rev-vdW-DF2 gives SbB5N6 in Cm, monoclinic a unit-cell volume (24 atoms) of 272.6 Å³. rigid-ion Morse (force field) gives Sr2TiSnO6 in P4/mmm a volume of the conventional unit cell (Z = 1) of 127.5 Å³. r²SCAN gives Sr2MnSnO6 in I4/m a unit cell volume of 241.4 Å³, a number of atoms in the cell of 20 and a volume per atom of 12.07 Å³. optB86b-vdW gives CdNi in R-3m, rhombohedral a cell volume V (hexagonal axes) of 276.6 Å³ and a number of formula units Z of 9. r²SCAN gives Nb8V3N12 in R-3m, rhombohedral a volume of the unit cell (hexagonal axes) of 716.2 Å³ and a number of formula units Z of 3. r²SCAN gives RbLaS2 in R-3m, rhombohedral a unit cell volume (hexagonal axes, Z = 3) of 370.1 Å³. r²SCAN predicts that Sc3Ti4WN8 in C2/m, monoclinic has a unit cell volume (Z = 2) of 324.2 Å³. HSE06+D3(BJ) gives LaY2F3At6 in Cm, monoclinic a cell volume V of 697.6 Å³ and a number of atoms in the cell of 24. OFR2 gives Ti3RePd2 in P4/mmm a unit cell volume of 91.23 Å³, a number of formula units Z of 1 and a volume per atom of 15.21 Å³. r²SCAN predicts that SeO2 in Pmc2_1, orthorhombic has a unit cell volume of 177.1 Å³, a number of atoms in the cell of 12 and a volume per atom of 14.76 Å³. r2SCAN+SOC predicts that CdHg2Zn2Se5 in I-4m2 has a unit cell volume of 527.9 Å³, a number of formula units Z of 2 and a volume per atom of 26.40 Å³. r²SCAN predicts that CrReO4 in P-43m, cubic has a volume of the conventional unit cell (Z = 1) of 83.76 Å³. LDA predicts that cubic HfO2 has a unit cell volume (12 atoms) of 124.8 Å³ and a volume per atom of 10.40 Å³. GGA-PBEsol predicts that Ni2SnCuIn2 in P3m1, trigonal has a volume of the conventional unit cell (6 atoms) of 105.1 Å³. r²SCAN predicts that MgLa2TiO6 in R-3, rhombohedral has a unit-cell volume (hexagonal axes) of 363.9 Å³, a number of atoms in the cell of 30 and a volume per atom of 12.13 Å³. GFN1-xTB (tight binding) gives α-Sn in Fd-3m, cubic a conventional cell volume of 275.5 Å³ and a number of atoms in the cell of 8. r²SCAN predicts that SrSnSe2 in R-3m, rhombohedral has a cell volume V (hexagonal axes) of 354.7 Å³ and a number of atoms in the cell of 12. GGA-PBEsol gives Ag4Al3InSe8 in C2 a unit cell volume (32 atoms) of 795.0 Å³ and a volume per atom of 24.85 Å³. r2SCAN+SOC gives BaIn2 in P6_3/mmc, hexagonal a volume of the unit cell of 198.6 Å³ and a number of formula units Z of 2. r²SCAN predicts that Sc2B3C2 in Cmmm, orthorhombic has a conventional cell volume (14 atoms) of 145.5 Å³. r2SCAN+rVV10 predicts that Sc4SnSe3 in I4/mmm has a unit cell volume (16 atoms) of 344.0 Å³. r2SCAN+rVV10 predicts that Au2SnO4 in C2, monoclinic has a unit cell volume of 1834 Å³, a number of atoms in the cell of 140 and a volume per atom of 13.10 Å³. GGA-PBE gives MgSnAs2 in R3m, rhombohedral a unit-cell volume (hexagonal axes, 12 atoms) of 343.9 Å³. GGA-PBEsol gives ordered Si0.5Sn0.5 in P6_3mc, hexagonal a unit-cell volume of 107.7 Å³ and a number of atoms in the cell of 4.